{"compound": "rhombohedral ordered InTe₀.₅Se₀.₅", "space_group": "R3m", "system": "2D sheet, 3 layers", "method": "PBE+D3(BJ)", "cleavage energy [J/m²]": 0.3}